First-principles data

triclinic PdCoAg₂F₆ in P1̄, #2 by r²SCAN+U shifted to the HSE06 gap -> direct absorption onset at α = 1 μm⁻¹ 2.97 eV, computed onset–gap separation (E_onset − E_gap) 0.10 eV, direct absorption onset at α = 10 μm⁻¹ 3.17 eV, coefficient of direct absorption for 589 nm light 0.00 per μm, ideal solar conversion efficiency of a 0.5 micron thick PV cell without phonon-assisted absorption 4.9 %
AlRhCl6 in C2 by r²SCAN+rVV10 shifted to the HSE06 gap -> direct absorption onset at α = 1 μm⁻¹ 3.62 eV, computed onset–gap separation (E_onset − E_gap) 0.15 eV, direct absorption onset at α = 10 μm⁻¹ 3.72 eV, coefficient of direct absorption for 589 nm light 0.00 per μm, ideal solar conversion efficiency of a 0.5 micron thick PV cell without phonon-assisted absorption 0.8 %
CuSO4 in Pnma by r²SCAN shifted to the HSE06 gap -> direct absorption onset at α = 1 μm⁻¹ 3.94 eV, computed onset–gap separation (E_onset − E_gap) 0.12 eV, direct absorption onset at α = 10 μm⁻¹ 3.99 eV, coefficient of direct absorption for 589 nm light 0.00 per μm, ideal solar conversion efficiency of a 0.5 micron thick PV cell without phonon-assisted absorption 0.0 %
orthorhombic Ni₃OF₅ in Pmn2₁, #31 by r²SCAN+U shifted to the HSE06 gap -> direct absorption onset at α = 1 μm⁻¹ 3.09 eV, computed onset–gap separation (E_onset − E_gap) 0.31 eV, direct absorption onset at α = 10 μm⁻¹ 3.55 eV, coefficient of direct absorption for 589 nm light 0.00 per μm, ideal solar conversion efficiency of a 0.5 micron thick PV cell without phonon-assisted absorption 3.5 %
triclinic C₂₈H₂₂Cl₂N₄O₈Re₂ in P1̄, #2 by r²SCAN+rVV10 shifted to the HSE06 gap -> direct absorption onset at α = 1 μm⁻¹ 3.08 eV, computed onset–gap separation (E_onset − E_gap) 0.03 eV, direct absorption onset at α = 10 μm⁻¹ 3.17 eV, coefficient of direct absorption for 589 nm light 0.00 per μm, ideal solar conversion efficiency of a 0.5 micron thick PV cell without phonon-assisted absorption 2.8 %
NaAg3Br4 in I-42m by r²SCAN+rVV10 shifted to the HSE06 gap -> direct absorption onset at α = 1 μm⁻¹ 3.00 eV, computed onset–gap separation (E_onset − E_gap) 0.03 eV, direct absorption onset at α = 10 μm⁻¹ 4.62 eV, coefficient of direct absorption for 589 nm light 0.00 per μm, ideal solar conversion efficiency of a 0.5 micron thick PV cell without phonon-assisted absorption 4.6 %
monoclinic BaLiB₃S₆ in Cc, #9 by r²SCAN shifted to the HSE06 gap -> direct absorption onset at α = 1 μm⁻¹ 3.98 eV, computed onset–gap separation (E_onset − E_gap) 0.15 eV, direct absorption onset at α = 10 μm⁻¹ 4.22 eV, coefficient of direct absorption for 589 nm light 0.00 per μm, ideal solar conversion efficiency of a 0.5 micron thick PV cell without phonon-assisted absorption 0.0 %
tetragonal Ta₂BaK₂O₇ in I4/mmm, #139 by r²SCAN shifted to the HSE06 gap -> direct absorption onset at α = 1 μm⁻¹ 4.74 eV, computed onset–gap separation (E_onset − E_gap) 1.16 eV, direct absorption onset at α = 10 μm⁻¹ 4.91 eV, coefficient of direct absorption for 589 nm light 0.00 per μm, ideal solar conversion efficiency of a 0.5 micron thick PV cell without phonon-assisted absorption 0.0 %
NaLiF2 in R-3m by r²SCAN shifted to the HSE06 gap -> direct absorption onset at α = 1 μm⁻¹ 9.60 eV, computed onset–gap separation (E_onset − E_gap) 0.00 eV, direct absorption onset at α = 10 μm⁻¹ 9.86 eV, coefficient of direct absorption for 589 nm light 0.00 per μm, ideal solar conversion efficiency of a 0.5 micron thick PV cell without phonon-assisted absorption 0.0 %
C14H16MnN2O6 in P21/c by r²SCAN+rVV10 shifted to the HSE06 gap -> direct absorption onset at α = 1 μm⁻¹ 3.38 eV, computed onset–gap separation (E_onset − E_gap) 0.09 eV, direct absorption onset at α = 10 μm⁻¹ 5.45 eV, coefficient of direct absorption for 589 nm light 0.00 per μm, ideal solar conversion efficiency of a 0.5 micron thick PV cell without phonon-assisted absorption 1.6 %
C10H14CoN8O2 in P-1 by r²SCAN+rVV10 shifted to the HSE06 gap -> direct absorption onset at α = 1 μm⁻¹ 5.11 eV, computed onset–gap separation (E_onset − E_gap) 0.75 eV, direct absorption onset at α = 10 μm⁻¹ 5.80 eV, coefficient of direct absorption for 589 nm light 0.00 per μm, ideal solar conversion efficiency of a 0.5 micron thick PV cell without phonon-assisted absorption 0.0 %
monoclinic HfMgLa₂O₆ in P2₁/c, #14 by r²SCAN shifted to the HSE06 gap -> direct absorption onset at α = 1 μm⁻¹ 6.26 eV, computed onset–gap separation (E_onset − E_gap) 0.08 eV, direct absorption onset at α = 10 μm⁻¹ 6.48 eV, coefficient of direct absorption for 589 nm light 0.00 per μm, ideal solar conversion efficiency of a 0.5 micron thick PV cell without phonon-assisted absorption 0.0 %
monoclinic Rb₂Ni(SeO₄)₂·6H₂O in P2₁/c, #14 by r²SCAN+U shifted to the HSE06 gap -> direct absorption onset at α = 1 μm⁻¹ 6.71 eV, computed onset–gap separation (E_onset − E_gap) 1.15 eV, direct absorption onset at α = 10 μm⁻¹ 7.22 eV, coefficient of direct absorption for 589 nm light 0.00 per μm, ideal solar conversion efficiency of a 0.5 micron thick PV cell without phonon-assisted absorption 0.0 %
triclinic C₃₀H₂₂Cl₂N₂O₄Pt in P1̄, #2 by r²SCAN+rVV10 shifted to the HSE06 gap -> direct absorption onset at α = 1 μm⁻¹ 3.72 eV, computed onset–gap separation (E_onset − E_gap) 0.47 eV, direct absorption onset at α = 10 μm⁻¹ 4.04 eV, coefficient of direct absorption for 589 nm light 0.00 per μm, ideal solar conversion efficiency of a 0.5 micron thick PV cell without phonon-assisted absorption 0.8 %
ZnV3O8 in Iba2 by r²SCAN+U shifted to the HSE06 gap -> direct absorption onset at α = 1 μm⁻¹ 3.10 eV, computed onset–gap separation (E_onset − E_gap) 0.15 eV, direct absorption onset at α = 10 μm⁻¹ 4.52 eV, coefficient of direct absorption for 589 nm light 0.00 per μm, ideal solar conversion efficiency of a 0.5 micron thick PV cell without phonon-assisted absorption 3.6 %
trigonal W₂GaKO₈ in P3̄m1, #164 by r²SCAN shifted to the HSE06 gap -> direct absorption onset at α = 1 μm⁻¹ 6.49 eV, computed onset–gap separation (E_onset − E_gap) 0.19 eV, direct absorption onset at α = 10 μm⁻¹ 6.57 eV, coefficient of direct absorption for 589 nm light 0.00 per μm, ideal solar conversion efficiency of a 0.5 micron thick PV cell without phonon-assisted absorption 0.0 %